Formula, Symmetry, Theory, Result
Au₃In₂Pb, C2, GGA-PBE, cell volume (12 atoms) 286.6 Å³; volume per atom 23.89 Å³
rhodplumsite (Rh₃Pb₂S₂), -, LDA, "unit cell volume (hexagonal axes, 21 atoms) 385.1 Å³"
TiCd2Sb, P4/nmm, r²SCAN, unit cell volume (8 atoms) 176.8 Å³
Na₈Se₃S, Pm-3m, GGA-PBEsol, unit cell volume (12 atoms) 300.0 Å³; volume per atom 25.00 Å³